Na3Tm2SbTe6 [C2/m]; r2SCAN+rVV10; electron effective mass for density of states calculations 2.6 m₀; effective density of states in the conduction band at room temperature 1e+20 per cm³; energy difference between the first and second conduction bands 0.01 eV; mh 0.90 m₀; mh* (DOS) 3.1 m₀; 300 K effective density of valence-band states NV 1.3e+20 per cm³
ZnN2F2 [P-3m1, trigonal]; r2SCAN+rVV10; splitting of the top two valence bands 0.00 eV
Na2Sr4(O2)5 [P21/c, monoclinic]; r²SCAN; ρ_calc 4.06 g cm⁻³; ΔE vs. competing phases 13 meV per atom; crystal binding energy relative to isolated atoms 4.22 eV per atom
AgAlCr4Te8 [F-43m]; HSE; calculated electronic band gap 0.38 eV
Zr3Rh6Fe2Co [C2/m]; PET-OMat-S (machine-learned potential) (remark: not the ground state); lowest zone-center optical phonon frequency (negative if imaginary) 63.91 cm-1
GdFeO3-type YTiO3; r2SCAN+U; mean free path at which the normalized cumulative κph reaches 0.5 at room temperature in r²SCAN+U BTE calculations 30.4 nm; 4-phonon to total scattering rate ratio τ_4ph⁻¹/τ_tot⁻¹ for heat-carrying modes (phonon BTE, r2SCAN+U, 300 K) 5.7 %
CuGeON [Pmc21]; r²SCAN; effective e33 along the optimum direction 0.58 C m⁻²; longitudinal d_max 7.8 pC/N; maximum shear piezoelectric response d_shear 8.8 pC/N; hydrostatic d coefficient magnitude 5.1 pC/N; maximum longitudinal g coefficient 115 mV m/N; maximum piezoelectric coupling k² for the thickness mode 5.2 %
CsTlGeSeS2 [C2/m, monoclinic]; r2SCAN+rVV10; main component Vzz of the EFG tensor at Cs 4.15 ×10²¹ V/m²; (Vxx − Vyy)/Vzz at the Cs site 0.30; magnitude of CQ(Cs) 0.344 MHz; maximum cesium nuclear quadrupole resonance (NQR) frequency 0.073 MHz; main component Vzz of the EFG tensor at Tl -10.9 ×10²¹ V/m²; (Vxx − Vyy)/Vzz at the Tl site 0.31
Ba4LaSe5 [I4/mmm, tetragonal]; r2SCAN+rVV10; reflectivity at 450 nm 18 %; reflectivity at 550 nm 13 %; reflectivity at 633 nm 11 %; reflectivity at 650 nm 10 %
Ta3B4 [Immm, orthorhombic]; GGA-PBEsol; density of states within about 0.2 eV of the Fermi energy 0.264 states/eV per atom
Ti3N4 [R-3m]; PET-OMAD-S (machine-learned potential); lowest zone-center optical phonon frequency (negative if imaginary) 41.99 cm-1
Mg2CdSeS2 [Cmc21, orthorhombic], fluorine substitutional on sulfur (FS), optimal growth conditions for forming the defect; r2SCAN+rVV10 with HSE06 band edges; formation energy at the VBM for charge state +1 -0.70 eV; formation energy at the VBM for charge state -1 4.59 eV
langbeinite-type K2Zn2(SO4)3; r²SCAN; formation energy per atom -1.75 eV per atom
CoPt2Pd2 [I4mm, tetragonal]; SevenNet-l3i5 (machine-learned potential); incompressibility 190 GPa
Nb18CrGa11 [C2, monoclinic], Cr as a dilute alloying solute; GGA-PBEsol (remark: with the Cr on Nb); dopant heat of solution ΔH_sol 0.98 eV; dopant solution energy at the solubility limit 0.98 eV; volume change per dopant atom -5.5 Å^3; solute-vacancy binding energy 0.30 eV
hafnium trisulfide [P21/m, monoclinic], phosphorus substitutional on sulfur (PS), 2e Wyckoff site, (x, y, z) = (0.03, 0.25, 0.83); r2SCAN+rVV10 with HSE06 band edges; acceptor level (0/-) above Ev 1.25 eV; acceptor level (0/-) below Ec 0.72 eV
ZrAg4 [I4/m]; r²SCAN; density of states at the Fermi level 0.37 per eV per atom
Ti2Zn [P63/mmc]; HSE (remark: doubtful: a missing or small moment may come from starting with too little spin, or none); lowest zone-center optical phonon frequency (negative if imaginary) -359.1 cm-1
VFeSb [F-43m]; r²SCAN; V RMS displacement per axis at 0 K 0.042 Å; Fe RMS displacement per axis at 0 K 0.040 Å; Sb RMS displacement per axis at 0 K 0.033 Å
Ca2LuSbO6 [C2/m, monoclinic]; PBEsol+D3; harmonic mean of the directional hole effective masses 1.612 m₀
Fe2NiZnC [P4/mmm, tetragonal], 120° magnetic spiral; GGA-PBEsol; magnetic moment 0.00 μB per atom
monoclinic BaIrO3 [C2/m], Au substituting for Ir (site 4 of 4), 1 in 6; r²SCAN; density of states within about 0.4 eV of the Fermi energy 0.365 states/eV per atom; spin polarisation near the Fermi level -31.39 %; total spin magnetic moment of the cell 3.96 μB; largest atomic spin magnetic moment 0.693 μB
Ti3Ni4Bi4 [I-42m, tetragonal]; r²SCAN; electronic contribution to the dielectric constant 23.2; ionic dielectric constant 5.70; index of refraction 4.82; birefringence Δn 0.080; sub-bandgap reflectance 0.431; electronic contribution to the polarizability 45.3 Å³ per formula unit
Ni2IrZnB [P4/mmm]; r²SCAN; DOS at the Fermi level (SOC included) 0.15 per eV per atom; atomisation energy per atom including spin-orbit effects 4.81 eV per atom
Li7O3 [R-3m, rhombohedral]; r²SCAN; formation energy per atom -1.69 eV per atom
AgAuAl2O4 [P2/m, monoclinic], (11-1) facet; r²SCAN; surface ionization potential 5.17 eV
Mo2NF3 [Amm2, orthorhombic], (010) facet; r2SCAN+U; surface ionization potential 4.53 eV
SrZr4Se8 [R-3m, rhombohedral]; r2SCAN+rVV10; Fermi-level DOS projected onto Sr 4d orbitals (per eV per Sr atom) 0.14; Fermi-level DOS projected onto Zr 4d orbitals (per eV per Zr atom) 0.88; Fermi-level DOS projected onto Se 4p orbitals (per eV per Se atom) 0.098
Na2Co(CO3)(SO4) [P21, monoclinic]; r2SCAN+U; volume per atom 12.8 Å3/atom
lead cyanamide [Pnma, orthorhombic]; r2SCAN+rVV10; averaged Pb self-IFC 93 N/m; averaged C self-IFC 827 N/m; averaged N self-IFC 457 N/m
Na3Mn2CrS6 [C2/m, monoclinic]; r²SCAN; ΔE_hull 22 meV per atom; crystal binding energy relative to isolated atoms 3.74 eV per atom; ρ_calc 3.21 g cm⁻³
CaSn [Cmcm, orthorhombic]; r²SCAN; volume per atom 30.3 Å3/atom